Simulation summary

Er3Si5/Ga2AsSb (110) Schottky junction by r2SCAN with HSE06 band edges (remark: this method failed a lab check: a barrier's change between two contacts on one III–V crystal; this method failed a lab check: a barrier's change between two nitrides or other such compounds on Si or Ge; 4f levels left out) -> n-type SBH 0.0744 eV, p-type SBH 0.337 eV
V2HfBaO8 in P-3m1 by LDA -> formation energy -3.24 eV atom⁻¹